Computed values

[hybrid DFT (HSE06)] MgCd2Zn2S5 (space group Imm2, orthorhombic), +0.5% (001) biaxial strain: longest Cd bond length in the first coordination shell = 2.534 Å, strain along the (001) plane normal = -0.652 %